r2SCAN predicts that K₇Cu₃O₈ (P1̄) has a volume per atom of 17 A^3/atom.
PBEsol gives a freestanding sheet of WSnSeS₃ a density of states within about 0.2 eV of the Fermi energy of 0.233 states/eV per atom.
r2SCAN gives Nb₁₄IrPt (Cmmm) a bare intraband plasma frequency ħω_p of 5.34 eV, a smallest eigenvalue of the unscreened plasma frequency tensor of 4.79 eV, a lowest bulk plasmon energy of 11.36 eV, a plasmonic figure of merit −ε′/ε″ at 633 nm of 0.42, a solar energy absorption of an opaque layer of 30 % and a daylight transmittance of a 10 nm film of 17 %.
r2SCAN gives Th₃Al₂ (P4/mbm) a B0 of 66 GPa.